DFT results

OsI2F6 in P-1, #2; r2SCAN+rVV10; electrons per atom (filled shells, Os 5d) 5.0; band centre from the valence band top (filled shells, Os 5d) -4.72 eV; electrons per atom (filled shells, I 5p) 4.4; band centre from the valence band top (filled shells, I 5p) -2.51 eV; electrons per atom (filled shells, F 2p) 5.5; band centre from the valence band top (filled shells, F 2p) -4.38 eV
Rb8H3Cl4F in R-3m; r2SCAN+rVV10; electrons per atom (filled shells, Rb 4p) 6.0; band centre from the valence band top (filled shells, Rb 4p) -10.12 eV; electrons per atom (filled shells, H 1s) 1.6; band centre from the valence band top (filled shells, H 1s) -0.12 eV; electrons per atom (filled shells, Cl 3p) 5.8; band centre from the valence band top (filled shells, Cl 3p) -2.27 eV
Ti6CO3N2 in C2/m, #12; DFT-r2SCAN; electrons per atom (filled shells, Ti 3d) 2.6; band centre from the Fermi level (filled shells, Ti 3d) -3.62 eV; electrons per atom (filled shells, C 2p) 3.4; band centre from the Fermi level (filled shells, C 2p) -4.34 eV; electrons per atom (filled shells, O 2p) 5.0; band centre from the Fermi level (filled shells, O 2p) -6.92 eV
Cu15Al4Sn in P4/mmm; DFT-r2SCAN; electrons per atom (filled shells, Cu 3d) 9.7; band centre from the Fermi level (filled shells, Cu 3d) -3.52 eV; electrons per atom (filled shells, Al 3p) 2.7; band centre from the Fermi level (filled shells, Al 3p) -4.12 eV; electrons per atom (filled shells, Sn 5s) 1.5; band centre from the Fermi level (filled shells, Sn 5s) -8.30 eV
K2AsH in Cmcm, #63; r2SCAN+rVV10; electrons per atom (filled shells, K 3p) 6.0; band centre from the valence band top (filled shells, K 3p) -14.18 eV; electrons per atom (filled shells, As 4s) 1.7; band centre from the valence band top (filled shells, As 4s) -9.20 eV; electrons per atom (filled shells, As 4p) 4.4; band centre from the valence band top (filled shells, As 4p) -0.89 eV
Ba2ThPoO6 in R-3, #148; DFT-r2SCAN; electrons per atom (filled shells, Ba 5p) 5.9; band centre from the valence band top (filled shells, Ba 5p) -12.15 eV; electrons per atom (filled shells, Th 6d) 1.5; band centre from the valence band top (filled shells, Th 6d) -3.43 eV; electrons per atom (filled shells, Th 5f) 0.7; band centre from the valence band top (filled shells, Th 5f) -2.41 eV
BiInO2 in P63/mmc, #194; DFT-r2SCAN; electrons per atom (filled shells, Bi 6s) 1.9; band centre from the Fermi level (filled shells, Bi 6s) -10.82 eV; electrons per atom (filled shells, Bi 6p) 2.4; band centre from the Fermi level (filled shells, Bi 6p) -3.48 eV; electrons per atom (filled shells, In 5s) 0.6; band centre from the Fermi level (filled shells, In 5s) -6.87 eV
Ba4Mg in Cmme; DFT-r2SCAN; electrons per atom (filled shells, Ba 5p) 6.0; band centre from the Fermi level (filled shells, Ba 5p) -14.71 eV